DFT results

Calculations on Zn2In2O5 in R3m with r2SCAN yield a volume of the unit cell (hexagonal axes) of 348.3 Å³ and a number of formula units Z of 3.
Calculations on FeCu2 in Fmmm with PBEsol (remark: not the ground state) yield a volume of the unit cell of 134.8 Å³ and a number of atoms in the cell of 12.
With rev-vdW-DF2, we obtain for Ge2SbGaTe5 in P3m1 a volume of the unit cell of 255.5 Å³, a number of formula units Z of 1 and a volume per atom of 28.39 Å³.
Calculations on LuNiGa in P-6m2 with AM05 yield a volume of the unit cell of 50.59 Å³ and a number of atoms in the cell of 3.